Computed values

When Be on B's site in Sr6CaHf(BO3)6 (R-3) is calculated with r2SCAN with HSE06 band edges, the spectral width of the emission at T = 300 K (e⁻ capture, initial q = 0) is 0.80 eV.
When indium tellurate (In<sub>2</sub>TeO<sub>6</sub>) (P321) is calculated with HSE, the computed E<sub>g</sub>^dir is 3.09 eV, the computed band-gap energy (incl. SOC) is 3.09 eV and the computed smallest direct gap including spin–orbit coupling (SOC) is 3.09 eV.
When Mg1 O6 Rh3 (P2/m) is calculated with r²SCAN, the V<sub>zz</sub> at the Mg nucleus is 3.22 ×10²¹ V/m², the η<sub>Q</sub>(Mg) is 0.12, the magnitude of e²qQ/h at the Mg site is 15.5 MHz and the highest-frequency Mg NQR line is 4.63 MHz.
We ran HSEsol on Al2 Mn3 O12 Si3 (Ia-3d) and found that its spin contribution to the Mn magnetic moment is 4.33 Bohr magnetons.
We ran r²SCAN on Ag3 Ca2 La1 (Cmmm) and found that its CIE 1976 lightness is 75, its redness (a*) is 1, its b* value is 1 and its C* value in CIELAB color space is 2.
We ran r²SCAN on Al5 Cr1 Rh1 (P4/mmm) and found that its interband ε<sub>2</sub> at 0.5 eV is 25, its interband ε<sub>2</sub> at 0.75 eV is 32, its interband ε<sub>2</sub> at 1 eV is 25, its interband ε<sub>2</sub> at 1.25 eV is 21, its interband ε<sub>2</sub> at 1.5 eV is 23 and its interband ε<sub>2</sub> at 2 eV is 20.
We ran r2SCAN+rVV10 on Ag1 Ca1 Sb1 Sr1 (F-43m) and found that its silver 4d occupation number per atom is 9.9, its centroid of the occupied Ag 4d PDOS (E<sub>VBM</sub> = 0) is -5.17 eV, its antimony 5s occupation number per atom is 1.8, its centroid of the occupied Sb 5s PDOS (E<sub>VBM</sub> = 0) is -9.65 eV, its antimony 5p occupation number per atom is 4.7 and its centroid of the occupied Sb 5p PDOS (E<sub>VBM</sub> = 0) is -2.76 eV.
When the (001) surface of B2 Li2 Na2 O5 (Cmcm) (terminated by half a layer of Na, with Li beneath) is calculated with r²SCAN, the direction-averaged surface stress (tensile positive) is 0.4 N/m.
We ran r2SCAN with HSE06 band edges on the Ag vacancy (V<sub>Ag</sub>) in Ag1 Ba1 S3 Sc1 (Pnma) (in the growth limit that most favours this defect) (remark: further charges may be stable) and found that its formation energy in the -1 charge state with the Fermi level at the valence band maximum is 0.88 eV.
When CoGe2 (Fm-3m) is calculated with BLYP (remark: doubtful: it includes the strain energy of another functional's geometry), the E − E(I4/mcm) is -92.35 meV atom⁻¹.
We ran RPBE on the (10-10) surface of Cu3 O19 Ta7 (P6<sub>3</sub>/m) and found that its DFT-RPBE adsorption energy E<sub>ads</sub> of H is -0.35 eV.
We ran r²SCAN on AlPO4 (P21) (remark: signs depend on the cell's orientation) and found that its r<sub>61</sub> is -0.27 pm/V, its r<sub>52</sub> is 0.18 pm/V and its r<sub>63</sub> is 0.10 pm/V.
When potassium hexaiodotechnetate(IV) (K<sub>2</sub>TcI<sub>6</sub>) (P2<sub>1</sub>/c) is calculated with r2SCAN+rVV10, the distance to the convex hull is 0.0 meV atom⁻¹, the atomisation energy per atom is 2.81 eV atom⁻¹, the mass per unit volume is 4.53 g/cm^3 and the formation energy with SOC is -0.887 eV atom⁻¹.
We ran rVV10 on C1 Nb1 Ta1 Te2 (C2/m) and found that its frequency of the lowest Γ-point optical mode (negative values denote imaginary frequencies) is 73.50 1/cm.
We ran SCAN0 on C5H8BrIN2OTe (P-1) and found that its computed direct band gap is 3.665 eV.
We ran r²SCAN on Y2CuSn3 (Fmmm) and found that its interband ε<sub>2</sub> at 0.5 eV is 34, its interband ε<sub>2</sub> at 0.75 eV is 18, its interband ε<sub>2</sub> at 1 eV is 20, its interband ε<sub>2</sub> at 1.25 eV is 26, its interband ε<sub>2</sub> at 1.5 eV is 32 and its interband ε<sub>2</sub> at 2 eV is 26.